DFT results

Calculations on LaBi3O6 [P2/c] with r²SCAN yield a net magnetic moment μ of 0.0 μB/atom.

With LDA (VWN), we obtain for hexagonal Al5W [#182] a calculated Eg of 0.0 eV.

Calculations on orthorhombic AlPtY [#62] with r²SCAN yield a net magnetic moment μ of 0.0 μB/atom.

With MACE-MPA-0+D3(BJ) (machine-learned potential), we obtain for LaSbIn2O6 [P-3m1] a lowest zone-center optical phonon frequency (negative if imaginary) of -138.1 cm-1.